Simulation summary

scandium pyrogermanate (#14) by r2SCAN => cell volume per atom 12.3 Å^3/atom